Simulation summary

* LiNa3O5W (P-1, No. 2): r2SCAN meta-GGA lattice thermal conductivity along a at 300 K by the Boltzmann equation in r2SCAN 2.79 W/(m K), lattice thermal conductivity along b at 300 K by the Boltzmann equation in r2SCAN 2.62 W/(m K), lattice thermal conductivity along c at 300 K by the Boltzmann equation in r2SCAN 2.08 W/(m K), free path beyond which half of the heat is carried at 300 K by the Boltzmann equation in r2SCAN 18.9 nm, mean lattice thermal conductivity with one isotope of each element at 300 K by the Boltzmann equation in r2SCAN 2.54 W/(m K), share of the heat-carrying phonons' scattering that is by four-phonon collisions at 300 K by the Boltzmann equation in r2SCAN 8.4 %
* MgZnS2 (P-4m2): r2SCAN meta-GGA lattice thermal conductivity along a at 300 K by the Boltzmann equation in r2SCAN 18.90 W/(m K), lattice thermal conductivity along b at 300 K by the Boltzmann equation in r2SCAN 18.90 W/(m K), lattice thermal conductivity along c at 300 K by the Boltzmann equation in r2SCAN 15.03 W/(m K), free path beyond which half of the heat is carried at 300 K by the Boltzmann equation in r2SCAN 96.3 nm, mean lattice thermal conductivity with one isotope of each element at 300 K by the Boltzmann equation in r2SCAN 18.55 W/(m K), share of the heat-carrying phonons' scattering that is by four-phonon collisions in r2SCAN at 300 K 9.7 %
* CoCrSi (Pnma, No. 62): r2SCAN meta-GGA (remark: without scattering by spins) lattice thermal conductivity along a at 300 K by the Boltzmann equation in r2SCAN 24.12 W/(m K), lattice thermal conductivity along b at 300 K by the Boltzmann equation in r2SCAN 31.30 W/(m K), lattice thermal conductivity along c at 300 K by the Boltzmann equation in r2SCAN 30.64 W/(m K), mean lattice thermal conductivity with one isotope of each element at 300 K by the Boltzmann equation in r2SCAN 28.98 W/(m K), lattice thermal conductivity in its best direction at 300 K by the Boltzmann equation in r2SCAN 31.30 W/(m K)